Q: What does r2SCAN meta-GGA give for Y3Zn2Al2Si4P (R3m)?
A: The volume of the conventional unit cell (hexagonal axes) is 731.5 Å³, the number of formula units Z is 3 and the volume per atom is 20.32 Å³.

Q: What does MACE-MPA-0+D3(BJ) (machine-learned potential) give for In2Te3 (C2/m)?
A: The unit cell volume is 683.1 Å³ and the number of formula units Z is 4.

Task: estimate the MACE-MPA-0 (machine-learned potential) result for rhombohedral Hf1 O6 Sc2 Sr1 (R3).
Answer: unit cell volume (hexagonal axes) 396.6 Å³ and number of formula units Z 3

Q: What does PBE+D3(BJ) give for trigonal S3 Sn1 Te1 W1 (P3m1)?
A: The unit cell volume (Z = 1) is 128.5 Å³.